Simulation summary

Task: estimate the DFT (r2SCAN) result for Ce1 Li2 S4 Sn1 in P2/m.
Answer: cerium 5d density of states at the Fermi energy per eV per cerium atom 0.19, cerium 4f density of states at the Fermi energy per eV per cerium atom 4.06, tin 5s density of states at the Fermi energy per eV per tin atom 0.66, tin 5p density of states at the Fermi energy per eV per tin atom 0.023 and sulfur 3p density of states at the Fermi energy per eV per sulfur atom 0.25

Q: What does DFT (r2SCAN) give for Fr3MnH6 in Fm-3m?
A: The manganese 3d density of states at the Fermi energy per eV per manganese atom is 0.60 and the hydrogen 1s density of states at the Fermi energy per eV per hydrogen atom is 0.17.

Q: What does DFT (r2SCAN) give for Hf1 Nb1 Pd1 Ti1 in P4mm?
A: The hafnium 5d density of states at the Fermi energy per eV per hafnium atom is 0.64, the titanium 3d density of states at the Fermi energy per eV per titanium atom is 0.97, the niobium 4d density of states at the Fermi energy per eV per niobium atom is 0.95 and the palladium 4d density of states at the Fermi energy per eV per palladium atom is 0.16.

Q: What does DFT (r2SCAN) give for Pt1 Zr4 in I4/m?
A: The zirconium 4d density of states at the Fermi energy per eV per zirconium atom is 0.86 and the platinum 5d density of states at the Fermi energy per eV per platinum atom is 0.16.